Computed values

Co₄PdNi (P-6m2) was studied in HSEsol, where its volume of the unit cell (Z = 1) equals 72.19 Å³.

Within r2SCAN, Li₄SrSb₂ (R-3m) is found to have a volume of the unit cell (hexagonal axes) of 488.6 Å³ and a number of formula units Z of 3.

vanadium monoxide (Cmcm) was studied in r2SCAN+U, where its volume of the unit cell equals 79.84 Å³ and its number of formula units Z equals 4.

BaMgZrSe₄ (P4/nbm) was studied in PBEsol, where its volume of the unit cell (14 atoms) equals 433.7 Å³.

RuIrCuPt (P4mm) was studied in PBE, where its volume of the unit cell equals 56.00 Å³, its number of atoms in the cell equals 4 and its volume per atom equals 14.00 Å³.

α-manganese(II) sulfide was studied in MACE-MPA-0 (machine-learned potential) (remark: not the ground state), where its volume of the unit cell equals 134.0 Å³ and its number of atoms in the cell equals 8.

Within r2SCAN+rVV10, RbFeS2 (C2) is found to have a volume of the unit cell (Z = 8) of 799.7 Å³ and a volume per atom of 24.99 Å³.

Within PBEsol, LaIn₂BiTeS₃ (Pm) is found to have a volume of the unit cell of 227.6 Å³ and a number of formula units Z of 1.

FeVTe₃ (P2₁/m) was studied in r2SCAN+rVV10, where its volume of the unit cell (Z = 2) equals 258.6 Å³.

Hf₃SiO (Cmcm) was studied in HISS, where its volume of the unit cell equals 315.4 Å³ and its number of atoms in the cell equals 20.

Nb4PdPt3Ge4 (Pm) was studied in r2SCAN+SOC, where its volume of the unit cell equals 191.5 Å³ and its number of atoms in the cell equals 12.

bismuth oxyselenide (I4/mmm) was studied in PBEsol, where its volume of the unit cell equals 182.4 Å³, its number of atoms in the cell equals 10 and its volume per atom equals 18.24 Å³.

CaBSbO5 (P3121) was studied in PBEsol, where its volume of the unit cell (24 atoms) equals 301.6 Å³.

Within HISS, SrAg₂GeS₃Se (P1) is found to have a volume of the unit cell (Z = 1) of 187.2 Å³.

Within r2SCAN+rVV10, BaFe₂O₄·H₂O (Cm) is found to have a volume of the unit cell (40 atoms) of 483.2 Å³.

defect chalcopyrite cadmium gallium telluride was studied in r2SCAN+rVV10, where its volume of the unit cell equals 447.3 Å³, its number of formula units Z equals 2 and its volume per atom equals 31.95 Å³.

Within r2SCAN, TiRu₂Ni₃Al₄ (P4mm) is found to have a volume of the unit cell of 127.3 Å³ and a number of atoms in the cell of 10.

cubic BaZrO3 (Pm-3m) was studied in HSE06, where its volume of the unit cell (Z = 1) equals 73.67 Å³.

beta-Nb2N (P-31m) was studied in r2SCAN+rVV10, where its volume of the unit cell equals 120.5 Å³ and its number of formula units Z equals 3.

Within PBE, antifluorite rubidium monoxide is found to have a volume of the unit cell (12 atoms) of 325.3 Å³ and a volume per atom of 27.11 Å³.

Mg₂Zn₃S₅ (Imm2) was studied in MACE-MPA-0 (machine-learned potential), where its volume of the unit cell equals 427.4 Å³ and its number of atoms in the cell equals 20.

Within r2SCAN, LaAlGeSe4 (Ama2) is found to have a volume of the unit cell (Z = 4) of 757.4 Å³.

HfRuPtGa (I-4m2) was studied in r2SCAN, where its volume of the unit cell (8 atoms) equals 125.4 Å³.

Within rVV10, AlSnSbTe₄ (R3m) is found to have a volume of the unit cell (hexagonal axes, 21 atoms) of 666.5 Å³.